Calculated properties

According to r2SCAN with HSE06 band edges, a Zn-on-S antisite in sphalerite (ZnS) has a unpaired electrons (charge +2) of 0.00, a unpaired electrons (charge +1) of 1, a unpaired electrons (charge 0) of 0.00 and a unpaired electrons (charge -1) of 1.
At the r2SCAN with HSE06 band edges level, a Li monovacancy in ScLiO2 [I4_1/amd] shows a unpaired electrons (charge +2) of 1, a unpaired electrons (charge +1) of 0.00, a unpaired electrons (charge 0) of 1 and a unpaired electrons (charge -1) of 0.00.
At the r2SCAN with HSE06 band edges level, a S-on-Zn antisite in cubic In2ZnS4 (remark: further charges may be stable) shows a unpaired electrons (charge +2) of 0.00, a unpaired electrons (charge +1) of 1, a unpaired electrons (charge 0) of 0.00, a unpaired electrons (charge -1) of 1 and a unpaired electrons (charge -2) of 0.00.
At the r2SCAN+rVV10 with HSE06 band edges level, a Sb-on-Te substitution in PrNaTe2 [Fd-3m] (remark: further charges may be stable) shows a unpaired electrons (charge +2) of 1, a unpaired electrons (charge 0) of 1 and a unpaired electrons (charge -1) of 0.00.
According to r2SCAN with HSE06 band edges, interstitial Si in Ag2SiSe3 [P21/c] (remark: further charges may be stable) has a unpaired electrons (charge +2) of 0.00, a unpaired electrons (charge 0) of 0.00 and a unpaired electrons (charge -1) of 1.
According to r2SCAN+rVV10 with HSE06 band edges, a Cl-on-O substitution in Cs2O2 [Immm] has a unpaired electrons (charge 0) of 1 and a unpaired electrons (charge -1) of 0.00.
At the r2SCAN+rVV10 with HSE06 band edges level, F on Te's site in LaSb3Te6 [P21/m] (site 2e at 0.6 0.25 0.92) shows a unpaired electrons (charge +1) of 0.00, a unpaired electrons (charge 0) of 1 and a unpaired electrons (charge -1) of 0.00.
At the r2SCAN with HSE06 band edges level, a Cr-on-Zn substitution in Be2ZnS3 [Fdd2] shows a unpaired electrons (charge +2) of 2, a unpaired electrons (charge +1) of 3, a unpaired electrons (charge 0) of 4 and a unpaired electrons (charge -1) of 5.
According to r2SCAN with HSE06 band edges, N on O's site in Cu2MgO4 [I41/a] has a unpaired electrons (charge +1) of 0.00 and a unpaired electrons (charge 0) of 1.
At the r2SCAN with HSE06 band edges level, an Al-on-N antisite in AlN shows a unpaired electrons (charge +4) of 0.00, a unpaired electrons (charge +2) of 0.00, a unpaired electrons (charge +1) of 3, a unpaired electrons (charge 0) of 2, a unpaired electrons (charge -1) of 1 and a unpaired electrons (charge -2) of 0.00.
According to r2SCAN with HSE06 band edges, a Nb-on-La antisite in fergusonite NbLaO4 has a unpaired electrons (charge +2) of 0.00, a unpaired electrons (charge +1) of 1, a unpaired electrons (charge 0) of 2 and a unpaired electrons (charge -1) of 3.
At the r2SCAN with HSE06 band edges level, a Co-on-Be substitution in β-BeO shows a unpaired electrons (charge +2) of 5, a unpaired electrons (charge +1) of 4, a unpaired electrons (charge 0) of 3, a unpaired electrons (charge -1) of 2, a unpaired electrons (charge -2) of 1 and a unpaired electrons (charge -3) of 0.00.